Within r²SCAN+U, Ni3MnCl8 (P2/m) is found to have a unit cell volume (Z = 1) of 262.9 Å³ and a volume per atom of 21.91 Å³.
CdTiGa2 (P4/mmm) was studied in rev-vdW-DF2, where its unit cell volume equals 67.32 Å³ and its number of atoms in the cell equals 4.